First-principles data

## Ag₅In (C2/m)
PET-OMat-S (machine-learned potential) results
minimum optical phonon frequency ω_min at the Γ point (imaginary modes negative): 59.22 cm^-1

## ScNi2Zn10 (Cmcm)
DFT-r2SCAN results
closest Ni–Zn contact distance: 2.44 angstrom
closest Sc–Zn contact distance: 2.94 angstrom

## Sc₄Ru₅In (P4/mmm)
DFT-r2SCAN results
bulk modulus B_0: 157 GPa

## InCrSnF₆ (P3m1)
DFT-HSE06 results
largest magnitude of the magnetisation integrated over one Cr-centred atomic sphere: 2.41 μ_B

## LaCo₂Ge₂ (I4/mmm)
DFT-r2SCAN results
V/N: 17.0 Å3/atom

## RbLiPaBr₆ (P3̄1c)
r2SCAN+rVV10 results
V/N: 36.3 Å3/atom

## LaGdFe₂O₆ (Pm)
DFT-r2SCAN results
remark: the magnetic order is undecided
magnetic moment: 0.70 μ_B/atom

## TiFeIrGa (F-43m)
DFT-r2SCAN results
mass density: 11.43 g/cm^3
decomposition energy ΔE_d (compound minus competing phases): 46 meV per atom
cohesive energy (E_coh): 5.43 eV atom⁻¹

## Cs₂TlAl₃F₁₂ (R3̄m)
r2SCAN with spin–orbit coupling results
r2SCAN+SOC band gap: 5.61 eV

## C₁₆H₁₆N₂O₂Pd (P2₁/c)
r2SCAN+rVV10 results
EFG V_zz (N): -3.37 ×10²¹ V/m²
asymmetry parameter of the electric field gradient at N: 0.72
N quadrupolar coupling constant C_Q (absolute value): 1.67 MHz
highest N NQR frequency: 1.55 MHz
EFG V_zz (O): 11.1 ×10²¹ V/m²
asymmetry parameter of the electric field gradient at O: 0.38

## Pb₂CdS₃ (Imm2)
r2SCAN+rVV10 results
V/N: 24.7 Å3/atom

## P63/mmc BaAgP(0001) on I4/mmm Bi2O2Te(103)
r2SCAN+rVV10 results
work of separation: 0.728 J/m²
closest atomic contact across the interface: 2.53 angstrom

## C₄H₈CuF₂N₂O₂ (P2₁/c)
r2SCAN+rVV10 results
energy above the hull (EAH): 206 meV per atom
cohesive energy (E_coh): 4.34 eV atom⁻¹
mass density: 2.13 g/cm^3

## Cu2IrS4 (Imma)
DFT-r2SCAN results
DOS at E_F with SOC: 0.64 per eV per atom
binding energy per atom relative to free atoms (SOC included): 4.03 eV atom⁻¹

## CoIrSi (P6₃/mmc)
DFT-PBEsol results
V/N: 11.9 Å3/atom

## Y₃SnS₂ (Immm)
DFT-r2SCAN results
reflectance at 450 nm: 37 %
reflectance at 550 nm: 34 %
reflectance at 633 nm: 34 %
reflectance at 650 nm: 34 %